Calculated properties

When the (0001) face of LaCuIn [P-62m] (Cu2In3 termination above La3Cu) is calculated with r²SCAN, the work function is 4.3 eV.

When LaPtAuSi2 [P4/nmm] is calculated with r²SCAN, the interband ε2 (3 eV) is 12 and the interband ε2 (5 eV) is 8.1.

We ran r²SCAN on Ba2LaNbO6 [C2/m] and found that its formation energy is -3.3 eV per atom.

We ran r²SCAN on Lu3AlTe6 [R-3] and found that its hole mass (harmonic mean over directions) is 0.259 m_e.